First-principles data

According to r2SCAN+U, V₃W₂O₁₂ [Pbcn, #60] has a net magnetization of 0.13 T and a spin polarization at EF of 100 %. According to PET-OMat-S+D3(BJ) (machine-learned potential), RbAgS [P63/mmc] has a compression modulus of 34 GPa. According to r2SCAN+rVV10, Ba3SiF [C2/m] has a Ba-5d N(EF) per eV per Ba atom of 0.40, a Si-3p N(EF) per eV per Si atom of 0.13 and a F-2p N(EF) per eV per F atom of 0.012. According to PBEsol, Ba₄SeTe₃ [Cmmm, #65] (-0.8% biaxial strain in the (001) plane) has a strain energy of 1.025 meV/atom and a half-trace of the in-plane stress tensor (compression negative) of -0.518 GPa. According to r²SCAN, Pd₉Cu₂Zn [P4/mmm, #123] has a theoretical bandgap of 0.00 eV. According to HSE06, CsCr₂SnO₈ [C2/m, #12] has a theoretical single-spin-channel band gap of 4.42 eV. At the r²SCAN level, Li3AlSiO5 [Pna21] shows a peak electromechanical coupling k² of the shear thickness mode of 9.5 %, a highest transverse thin-film piezoelectric coefficient e31,f of 0.68 C/m2 and a maximum harvesting FOM (e31,f)²/(ε_0ε_r) of 7.0 GPa. At the r²SCAN level, Hf₂FePdSb₂ [I4̄2d, #122] shows a Hf 5d PDOS per atom integrated over occupied states of 3.1, a centre of gravity of the occupied Hf 5d states with respect to the top of the valence band of -2.31 eV, a Fe 3d PDOS per atom integrated over occupied states of 7.2, a centre of gravity of the occupied Fe 3d states with respect to the top of the valence band of -1.03 eV, a Pd 4d PDOS per atom integrated over occupied states of 9.2 and a centre of gravity of the occupied Pd 4d states with respect to the top of the valence band of -4.32 eV. According to r²SCAN, YbBe2H6 [P-1] has a density of states at the Fermi level of 0.049 per eV per atom. According to r2SCAN+rVV10, the hexagonal Mg(101̄0)/orthorhombic Ru₅Si₃(010) interface has a work of separation of 2.68 J/m^2, a shortest interfacial contact distance of 2.64 Å and a junction contact potential of -0.979 eV. At the r2SCAN+rVV10 level, Cs₂NaZrBr₆ [Fm3̄m, #225] shows a nearest-neighbour Zr–Br distance of 2.69 Å, a nearest-neighbour Na–Br distance of 2.84 Å and a nearest-neighbour Cs–Br distance of 3.91 Å. According to r2SCAN+U, NaCeMoO₄ [Imma, #74] has a theoretical bandgap of 1.24 eV.